DFT results

La2NiGaSe5 in Cmc21 by DFT (r2SCAN) → spacing between the uppermost valence band and the next one of like spin 0.01 eV
Nb3Br8 in P-3m1 by r2SCAN+rVV10 → spacing between the uppermost valence band and the next one of like spin 0.64 eV
CrPS4 in P-1 by r2SCAN+rVV10 → spacing between the uppermost valence band and the next one of like spin 0.00 eV
Ag2Cl8TcTl in P-1 by r2SCAN+rVV10 → spacing between the uppermost valence band and the next one of like spin 0.50 eV
Ga3MnNa3O8 in R-3m by r2SCAN+U → spacing between the uppermost valence band and the next one of like spin 0.00 eV
Br4I2NpTl2 in C2/m by r2SCAN+rVV10 → spacing between the uppermost valence band and the next one of like spin 0.04 eV
AgF4Hg in I4/mcm by DFT (r2SCAN) → spacing between the uppermost valence band and the next one of like spin 0.00 eV
Ga2MnSe4 in P-42m by r2SCAN+rVV10 → spacing between the uppermost valence band and the next one of like spin 0.00 eV